Task: estimate the HSE06 hybrid DFT result for a (010)-oriented monoclinic C4H6Mn2O6 surface in #14 (terminated by O (out of H2O) over 2 H (out of H2O), O, C, Mn, C, HO, HO, C, Mn, C, O, H2O, H2O and O, from the bulk band edges).
Answer: surface EA 0.9 eV

Task: estimate the r2SCAN meta-GGA result for tetragonal Ca5In4Ge in #123.
Answer: Ca–Ge nearest-neighbor distance 3.16 Å and Ca–In nearest-neighbor distance 3.29 Å

Q: What does r2SCAN with spin–orbit coupling give for electrons in orthorhombic Rb2Pd3S4 in #69 (remark: The undoped crystal's own electrons and holes change the coefficient by 10 μV/K or more up to 10¹⁸ per cm³ at 900 K, and the second set's often at heavier doping and lower temperature too. Those values hang on the gap, and on giving electrons and holes the same relaxation time. r2SCAN usually makes a gap too narrow. HSE06 gives these bands a gap of 2.20 eV)?
A: The Seebeck coefficient at 900 K and a carrier concentration of 1e+18 cm⁻³ is -738 μV/K, the Seebeck coefficient at 900 K and a carrier concentration of 1e+19 cm⁻³ is -552 μV/K, the Seebeck coefficient at 900 K and a carrier concentration of 1e+20 cm⁻³ is -354 μV/K and the Seebeck coefficient at 900 K and a carrier concentration of 1e+21 cm⁻³ is -157 μV/K.

Task: estimate the PBE0+SOC result for monoclinic SrZrP2O8 in #12.
Answer: calculated Eg 6.7 eV

Q: What does HSE06 hybrid DFT give for rock-salt BaO?
A: The calculated direct band gap is 3.32 eV and the bandgap calculated with spin–orbit coupling (SOC) is 3.28 eV.
When BaO (Fm-3m) is measured, the smallest direct gap is 3.98 eV (NaCl type, single crystal, 2 K, direct gap at X point) and the band gap is 4.0 eV (rocksalt).

Q: What does r2SCAN meta-GGA give for Sr2OIBr in Ima2?
A: The εs is 11.

Task: estimate the r2SCAN+rVV10 result for Na2O(110) on Cs2O(10-14).
Answer: work of separation 0.523 J m-2, closest atomic contact across the interface 2.27 Å and interface dipole potential step ΔV 1.61 eV

Q: What does TASK give for Se_Br in orthorhombic Tl2O2ClBr in #25 (1/4 substitution)?
A: The net spin magnetization integrated over the cell is 1.002 Bohr magnetons and the max. atomic spin moment ms is 0.646 Bohr magnetons.

Q: What does r2SCAN meta-GGA give for Sc8Ge3BiTe4 in R-3m?
A: The Te 5p partial density of states at the Fermi level per eV per Te atom is 0.043.

Q: What does r2SCAN with HSE06 band edges give for a crystalline TaZr gate on a-HfO2, with 4.5 O/nm² at the interface (remark: a learned potential made the glass; doubtful)?
A: The Schottky barrier Φp is 4.331 eV.

Task: estimate the r2SCAN+rVV10 result for orthorhombic TiVO4(NO3) in #59.
Answer: formation energy from the elements -2.0 eV atom⁻¹

Q: What does r2SCAN meta-GGA give for Zr2MnZn in P4/mmm?
A: The DOS within ~0.2 eV of EF is 0.780 states/eV per atom and the average Fermi velocity is 3.250 10⁵ m/s.

Q: What does r2SCAN+U and HSE06 give for monoclinic CeTaO4?
A: The strongest infrared line wavenumber is 300 cm^-1, the integrated IR intensity (strongest peak) is 909 km/mol, the total intensity of the IR-active modes is 8569 km/mol and the highest polar LO phonon frequency is 844 cm^-1.

Q: What does BLYP give for tetragonal LaSc3N4 in #123 (remark: doubtful: it includes the strain energy of another functional's geometry)?
A: The formation energy from the elements is -1.8 eV atom⁻¹.

Task: estimate the r2SCAN+rVV10 with HSE06 band edges result for P-6m2 MoC(11-20) on Pbcn CaNb2O6(100) (remark: this method failed a lab check: a barrier's change between two metals on one substrate).
Answer: Schottky barrier Φn 1.22 eV and Schottky barrier Φp 4.06 eV

Task: estimate the WC result for tetragonal KBiNb2O6 in #121.
Answer: calculated Eg 0.0 eV

Q: What does TASK give for inverse Heusler Mn2CoAl in #216?
A: The calculated Eg is 0.0 eV.

Q: What does DFT-LDA give for Sr2Pd in Fm-3m?
A: The cell volume per atom is 31 Å³ per atom.

Q: What does r2SCAN meta-GGA give for orthorhombic La2GaGe in #38?
A: The logarithmic derivative of the magnetic moment with respect to volume is 0.44 and the hydrostatic bulk modulus is 59.6 GPa.

Task: estimate the r2SCAN+rVV10 result for NiAl(110) on BiOBr(001).
Answer: closest atomic contact across the interface 3.28 Å and interface dipole potential step ΔV 0.0681 eV

Q: What does r2SCAN meta-GGA give for orthorhombic CrCoRh in #63?
A: The formation energy from the elements is 0.1 eV atom⁻¹.

Q: What does r2SCAN meta-GGA give for ZrTaMn4 in R3m?
A: The volume-normalised absorption cross-section of a small spherical particle in water over 400–700 nm is 12 μm²/μm³ and the volume-normalised absorption cross-section of a small spherical particle in water over 700–1350 nm is 4.4 μm²/μm³.

Task: estimate the HSE06 hybrid DFT result for tetragonal Li5CoN2Br in #123.
Answer: calculated direct band gap 2.56 eV

Task: estimate the r2SCAN+U result for tetragonal BiFeO4 in #109 (at 300 kelvin).
Answer: intragrain lattice thermal conductivity along a for a grain size of 100 nm 6.5 W/mK, lattice thermal conductivity along the b axis within a single 100 nm grain 6.5 W/mK and single-grain lattice thermal conductivity κl (c axis, 100 nm grain) 7.1 W/mK

Task: estimate the r2SCAN with HSE06 band edges result for Zr_Mg in cubic MgO in #225.
Answer: charge-state transition level (+/2+) referenced to the VBM 4.95 eV, charge-state transition level (+/2+) under the CBM 1.59 eV, charge-state transition level (0/+) referenced to the VBM 5.89 eV and charge-state transition level (0/+) under the CBM 0.65 eV

Q: What does r2SCAN meta-GGA give for monoclinic RbCuCdO2 in #13?
A: The formation energy from the elements is -1.1 eV atom⁻¹.

Q: What does r2SCAN+rVV10 give for cubic BF2 in #225?
A: The DOS within ~0.2 eV of EF is 0.675 states/eV per atom, the average Fermi velocity is 2.196 10⁵ m/s and the total energy with respect to the P21/c structure is 2343 meV atom⁻¹.

Q: What does a learned potential give for amorphous Si80Sc20 oxide?
A: The mass density is 2.392 g/cm³, the number density (ρN) is 67.540 atoms/nm³ and the average cation coordination is 4.233.

Task: estimate the r2SCAN+U result for orthorhombic Ba2La3Cu2CmO10 in #38.
Answer: fully spin-polarised energy range at the top of the valence band 0.19 eV and energy separation between the spin-up and spin-down conduction band minima 0.90 eV

Q: What does HSE06 hybrid DFT give for Fe_i in amorphous Ta28.57O71.43 (mean value for the sites sampled) (remark: this method failed its lab check; a learned potential made the glass)?
A: The charge-state transition level (2+/3+) referenced to the VBM is 2.05 eV, the charge-state transition level (2+/3+) under the CBM is 2.84 eV, the charge-state transition level (+/2+) referenced to the VBM is 4.19 eV, the charge-state transition level (+/2+) under the CBM is 0.70 eV, the charge-state transition level (0/+) referenced to the VBM is 4.66 eV and the charge-state transition level (0/+) under the CBM is 0.22 eV.

Task: estimate the r2SCAN meta-GGA result for Nb2AuAl3 in P63/mmc.
Answer: mean Bader charge on niobium atoms 0.52 e and mean Bader charge on gold atoms -3.19 e

Q: What does r2SCAN meta-GGA give for tetragonal Ni8Al in #139?
A: The net magnetization is 0.5 μ_B/atom.